Ag$_{2}$CuNiO$_{4}$ [No. 10]; r²SCAN+U; net moment per formula unit: 0.97 μB
KBaGd2ONI4 [C2/m]; r²SCAN+rVV10; net moment per formula unit: 0.00 μB
Sr2NiO3F [P4/nmm]; LDA (remark: another spin order may be lower); total spin moment: 0.88 μB/formula unit
HfSiTe [No. 129]; r²SCAN+D4; net moment per formula unit: 0.00 μB
LiBC [F-43m]; PBE; magnetic moment: 0.00 μB per formula unit
AsErPd [No. 216]; r2SCAN (remark: 4f moments left out); magnetic moment: 0.00 μB per formula unit
EuTi2Ir2 [I4/mmm]; LDA (VWN) (remark: another spin order may be lower); net magnetic moment per formula unit: 7.1 μB
Ga$_{2}$Ni$_{5}$P [No. 55]; r2SCAN; magnetic moment per formula unit: 0.00 μB
Ce$_{2}$Cu$_{5}$Zn$_{2}$ [No. 166]; r2SCAN; total spin moment: 1.03 μB/formula unit
AgF$_{6}$Hg [No. 2]; r2SCAN; magnetic moment per formula unit: 0.00 μB
P$_{2}$Tc$_{4}$Y [No. 65]; r2SCAN; net magnetic moment: 0.00 μB/formula unit
LiRh4AlGe2 [P4/mmm]; r2SCAN; total spin moment: 0.00 μB/formula unit